Calculated properties

compound; space group; functional; result
Cu2 In3 Sn1; No. 38; r2SCAN; "volume of the unit cell 250.4 Å³; number of formula units Z 2; volume per atom 20.86 Å³"
SrTa₂O₆ (strontium metatantalate); No. 62; r2SCAN+rVV10; volume of the unit cell (36 atoms) 469.4 Å³